With DFT (r2SCAN), we obtain for Ba6Lu2Mo3O18 (space group R-3m, #166) an in-plane (ab) hole effective mass of 2.4 m0 and a hole eff. mass (c direction) of 8.4 m0. With DFT (r2SCAN), we obtain for Mg3CdO4 (space group Pmn21) a hole eff. mass (c direction) of 1.1 m0, a hole eff. mass (a direction) of 7.7 m0 and a mh* (∥ b) of 11 m0. Calculations on Li3Co(CO3)(PO4) (space group P21/m, #11) with r2SCAN+U yield a hole mass along an axis tilted 21° from [10−1] of 30 m0. With r2SCAN+U, we obtain for terbium chromite (space group Pnma, #62) a hole eff. mass (a direction) of 3.3 m0, a hole eff. mass (c direction) of 3.9 m0 and a mh* (∥ b) of 4.1 m0. Calculations on Sr2InAlS5 (space group Cmc21, #36) with DFT (r2SCAN) yield a hole eff. mass (a direction) of 1.3 m0, a hole eff. mass (c direction) of 3.6 m0 and a mh* (∥ b) of 6.8 m0. Calculations on monocalcium aluminate (space group P21, #4) with DFT (r2SCAN) yield a hole effective mass at 19 degrees from the direction perpendicular to the ab plane of 3.5 m0, a mh* (∥ b) of 7.5 m0 and a hole eff. mass (19° from a) of 9.9 m0. Calculations on ZnGa2Se2S2 (space group P1, #1) with DFT (r2SCAN) yield a hole mass along an axis tilted 19° from [01−1] of 0.31 m0, a hole eff. mass (a direction) of 1.2 m0 and a hole effective mass at 18° from the normal to the ac plane of 7.0 m0. With r2SCAN+rVV10, we obtain for YCuTe2 (space group P2/m) a hole effective mass at 4 degrees from the direction perpendicular to the bc plane of 0.29 m0, a mh* (∥ b) of 0.54 m0 and a hole effective mass at 4° from the c axis of 0.59 m0. Calculations on C12H10O4S2 (space group P-1, #2) with r2SCAN+rVV10 yield a hole effective mass at 14 degrees from the direction perpendicular to the ab plane of 4.2 m0, a hole eff. mass (5° from a) of 6.3 m0 and a hole mass along an axis tilted 22° from [1−10] of 48 m0. With DFT (r2SCAN), we obtain for Cs2K3TlF6 (space group C2/m, #12) a mh* (∥ b) of 2.9 m0 and a hole effective mass at 4° from the c axis of 24 m0. With r2SCAN+rVV10, we obtain for Rb2Hg3Se4 (space group Ibam) a hole eff. mass (c direction) of 1.5 m0, a hole eff. mass (a direction) of 3.0 m0 and a mh* (∥ b) of 4.1 m0. Calculations on orthorhombic chromium vanadate with r2SCAN+U yield a hole eff. mass (a direction) of 2.2 m0, a hole eff. mass (c direction) of 3.3 m0 and a mh* (∥ b) of 17 m0. Calculations on YNbON2 (space group P1, #1) with DFT (r2SCAN) yield a hole eff. mass (2° from a) of 0.89 m0, a hole eff. mass (c direction) of 1.6 m0 and a hole effective mass at 2° from the normal to the ac plane of 9.7 m0. Calculations on CrRhCl6 (space group C2) with r2SCAN+U+rVV10 yield a hole mass along an axis tilted 14° from [10−1] of 2.8 m0, a mh* (∥ b) of 3.5 m0 and a hole mass along an axis tilted 15° from [101] of 4.0 m0. With r2SCAN+U, we obtain for LaNiTeO6 (space group C2, #5) a hole mass along an axis tilted 14° from [10−1] of 4.0 m0, a mh* (∥ b) of 5.8 m0 and a hole mass along an axis tilted 14° from [101] of 6.3 m0. Calculations on C17H17BrClNO3 (space group P-1, #2) with r2SCAN+rVV10 yield a hole mass along an axis tilted 2° from [110] of 13 m0. With r2SCAN+rVV10, we obtain for RbKCuCl4 (space group P21/m, #11) a hole effective mass at 16 degrees from the direction perpendicular to the ab plane of 30 m0 and a hole eff. mass (16° from a) of 44 m0. Calculations on ordered Na0.5Li0.5YTe2 (space group P2/m, #10) with r2SCAN+rVV10 yield a hole eff. mass (a direction) of 0.44 m0, a mh* (∥ b) of 0.48 m0 and an effective mass of holes along c* of 1.6 m0. Calculations on Na2UPuBr8 (space group P2/m, #10) with r2SCAN+U yield a mh* (∥ b) of 28 m0. Calculations on RbSr2OsO5 (space group Immm, #71) with DFT (r2SCAN) yield a mh* (∥ b) of 9.0 m0, a hole eff. mass (a direction) of 12 m0 and a hole eff. mass (c direction) of 19 m0. Calculations on BaBeBr4 (space group Pnna, #52) with r2SCAN+rVV10 yield a hole eff. mass (a direction) of 1.3 m0, a mh* (∥ b) of 2.9 m0 and a hole eff. mass (c direction) of 6.9 m0. Calculations on Rb2SrPbCl6 (space group P21/c, #14) with r2SCAN+rVV10 yield a hole eff. mass (11° from a) of 2.3 m0, a hole effective mass at 11 degrees from the direction perpendicular to the ab plane of 2.3 m0 and a mh* (∥ b) of 2.5 m0. With r2SCAN+rVV10, we obtain for Ru2OBr8 (space group C2/m, #12) a hole effective mass at 14 degrees from the direction perpendicular to the bc plane of 0.52 m0, a hole effective mass at 14° from the c axis of 1.1 m0 and a mh* (∥ b) of 32 m0. Calculations on Ac3Cu2GaO9 (space group P-3m1, #164) with DFT (r2SCAN) yield an in-plane (ab) hole effective mass of 1.0 m0 and a hole eff. mass (c direction) of 0.87 m0. Calculations on AgCuGa2O4 (space group P-6m2, #187) with DFT (r2SCAN) yield an in-plane (ab) hole effective mass of 2.2 m0. With r2SCAN+rVV10, we obtain for CuC3N3H4Br (space group P-1, #2) a mh* (∥ b) of 7.0 m0 and a hole effective mass at 17 degrees from the direction perpendicular to the ab plane of 31 m0. Calculations on In2AlAs3 (space group I-4m2) with r2SCAN+rVV10 yield an in-plane (ab) hole effective mass of 0.36 m0 and a hole eff. mass (c direction) of 0.48 m0. With DFT (r2SCAN), we obtain for CuInO(PO4) (space group Pnma, #62) a mh* (∥ b) of 4.0 m0, a hole eff. mass (c direction) of 4.8 m0 and a hole eff. mass (a direction) of 16 m0. With r2SCAN+rVV10, we obtain for TlAgNpBr6 (space group P-31c, #163) an in-plane (ab) hole effective mass of 1.6 m0 and a hole eff. mass (c direction) of 1.6 m0. With r2SCAN+rVV10, we obtain for NbSeI3 (space group C2/c, #15) a hole eff. mass (16° from a) of 1.4 m0, a hole effective mass at 16 degrees from the direction perpendicular to the ab plane of 3.0 m0 and a mh* (∥ b) of 9.2 m0. With r2SCAN+rVV10, we obtain for NaAgGaCl5 (space group C2/c, #15) a hole mass along an axis tilted 9° from [101] of 7.8 m0, a mh* (∥ b) of 13 m0 and a hole mass along an axis tilted 9° from [10−1] of 26 m0. Calculations on C34H28N4 (space group C2/m, #12) with r2SCAN+rVV10 yield a mh* (∥ b) of 9.3 m0.